{"compound": "ZrTi2Al2", "space_group": "P4/mbm", "method": "r²SCAN", "field gradient Vzz (Zr) [×10²¹ V/m²]": 5.67, "field gradient's asymmetry (Zr)": 0.00, "quadrupole coupling size (Zr) [MHz]": 24.1, "highest NQR line (Zr) [MHz]": 7.24, "field gradient Vzz (Ti) [×10²¹ V/m²]": -4.72, "field gradient's asymmetry (Ti)": 0.21}
{"compound": "Cs2RbTiCl6", "space_group": "C2/m", "method": "r2SCAN+U+rVV10", "field gradient Vzz (Cs) [×10²¹ V/m²]": -3.34, "field gradient's asymmetry (Cs)": 0.22, "quadrupole coupling size (Cs) [MHz]": 0.277, "highest NQR line (Cs) [MHz]": 0.059, "field gradient Vzz (Rb) [×10²¹ V/m²]": 0.50, "field gradient's asymmetry (Rb)": 0.38}
{"compound": "Hf3Co2Ir", "space_group": "Cmmm", "method": "r²SCAN", "field gradient Vzz (Co) [×10²¹ V/m²]": -0.76, "field gradient's asymmetry (Co)": 0.17, "quadrupole coupling size (Co) [MHz]": 7.74, "highest NQR line (Co) [MHz]": 1.65}
{"compound": "MgMn5O8", "space_group": "I-4m2", "method": "r2SCAN+U", "field gradient Vzz (Mg) [×10²¹ V/m²]": -0.56, "field gradient's asymmetry (Mg)": 0.23, "quadrupole coupling size (Mg) [MHz]": 2.68, "highest NQR line (Mg) [MHz]": 0.796}
{"compound": "Hf4TaZn3", "space_group": "P4/mmm", "method": "r²SCAN", "field gradient Vzz (Ta) [×10²¹ V/m²]": 19.1, "field gradient's asymmetry (Ta)": 0.00, "quadrupole coupling size (Ta) [MHz]": 1462, "highest NQR line (Ta) [MHz]": 313}
{"compound": "La2Pd3AlSn4", "space_group": "P-4m2", "method": "r²SCAN", "field gradient Vzz (La) [×10²¹ V/m²]": 6.89, "field gradient's asymmetry (La)": 0.22, "quadrupole coupling size (La) [MHz]": 34.3, "highest NQR line (La) [MHz]": 7.31, "field gradient Vzz (Al) [×10²¹ V/m²]": -1.40, "field gradient's asymmetry (Al)": 0.00}
{"compound": "Li2TiF6", "space_group": "P42/mnm", "method": "r²SCAN", "field gradient Vzz (Li) [×10²¹ V/m²]": 0.043, "field gradient's asymmetry (Li)": 0.85, "quadrupole coupling size (Li) [MHz]": 0.041, "highest NQR line (Li) [MHz]": 0.023, "field gradient Vzz (Ti) [×10²¹ V/m²]": -1.54, "field gradient's asymmetry (Ti)": 0.64}
{"compound": "PdAu5In2", "space_group": "Pbam", "method": "r²SCAN", "field gradient Vzz (Pd) [×10²¹ V/m²]": -5.16, "field gradient's asymmetry (Pd)": 0.13, "quadrupole coupling size (Pd) [MHz]": 82.3, "highest NQR line (Pd) [MHz]": 24.6, "field gradient Vzz (In) [×10²¹ V/m²]": 1.25, "field gradient's asymmetry (In)": 0.08}
{"compound": "HfGa2-type TiAl2", "method": "r²SCAN", "field gradient Vzz (Ti) [×10²¹ V/m²]": -1.59, "field gradient's asymmetry (Ti)": 0.91, "quadrupole coupling size (Ti) [MHz]": 9.50, "highest NQR line (Ti) [MHz]": 1.86}
{"compound": "NiCu2Au2", "space_group": "C2/m", "method": "r²SCAN", "field gradient Vzz (Ni) [×10²¹ V/m²]": -1.58, "field gradient's asymmetry (Ni)": 0.95, "quadrupole coupling size (Ni) [MHz]": 6.19, "highest NQR line (Ni) [MHz]": 3.53, "field gradient Vzz (Cu) [×10²¹ V/m²]": -0.65, "field gradient's asymmetry (Cu)": 0.95}
{"compound": "CuFeCr2O7", "space_group": "P1", "method": "r2SCAN+U", "field gradient Vzz (Cu) [×10²¹ V/m²]": -15.6, "field gradient's asymmetry (Cu)": 0.52, "quadrupole coupling size (Cu) [MHz]": 83.1, "highest NQR line (Cu) [MHz]": 43.4, "field gradient Vzz (Fe) [×10²¹ V/m²]": -4.39, "field gradient's asymmetry (Fe)": 0.64}
{"compound": "Rb2Hg2Te2Se", "space_group": "C2/m", "method": "r2SCAN+rVV10", "field gradient Vzz (Rb) [×10²¹ V/m²]": 4.98, "field gradient's asymmetry (Rb)": 0.13, "quadrupole coupling size (Rb) [MHz]": 16.1, "highest NQR line (Rb) [MHz]": 8.06, "field gradient Vzz (Te) [×10²¹ V/m²]": 23.8, "field gradient's asymmetry (Te)": 0.72}
{"compound": "La2Pt4AuP3", "space_group": "P-4m2", "method": "r²SCAN", "field gradient Vzz (La) [×10²¹ V/m²]": 2.04, "quadrupole coupling size (La) [MHz]": 10.2, "highest NQR line (La) [MHz]": 2.18}
{"compound": "MgHf3Mn2", "space_group": "P4/mmm", "method": "r²SCAN", "field gradient Vzz (Mg) [×10²¹ V/m²]": -0.27, "field gradient's asymmetry (Mg)": 0.00, "quadrupole coupling size (Mg) [MHz]": 1.31, "highest NQR line (Mg) [MHz]": 0.392, "field gradient Vzz (Mn) [×10²¹ V/m²]": 1.90, "field gradient's asymmetry (Mn)": 0.00}
{"compound": "SrPd2As", "space_group": "Pnma", "method": "r²SCAN", "field gradient Vzz (Sr) [×10²¹ V/m²]": 4.03, "field gradient's asymmetry (Sr)": 0.40, "quadrupole coupling size (Sr) [MHz]": 29.7, "highest NQR line (Sr) [MHz]": 4.89, "field gradient Vzz (As) [×10²¹ V/m²]": -8.67, "field gradient's asymmetry (As)": 0.96}
{"compound": "CeV2Al20", "space_group": "Fd-3m", "method": "r²SCAN", "field gradient Vzz (Ce) [×10²¹ V/m²]": 0.00, "field gradient Vzz (V) [×10²¹ V/m²]": -2.43, "field gradient's asymmetry (V)": 0.00, "quadrupole coupling size (V) [MHz]": 3.06, "highest NQR line (V) [MHz]": 0.656}